[PET-OMAD-S+D3(BJ) (machine-learned potential)] ZrTiO4 [Cmmm, No. 65]: cell volume (12 atoms) = 136.0 Å³
[optB88-vdW] Au2InBi3 [P4/mmm, No. 123]: cell volume V (6 atoms) = 163.7 Å³
[r2SCAN+rVV10] SnTaO4 [Pnna, No. 52]: volume of the conventional unit cell = 607.2 Å³, number of atoms in the cell = 48
[r2SCAN] Dy3BiO7 [Cmcm, No. 63]: cell volume = 605.4 Å³, number of formula units Z = 4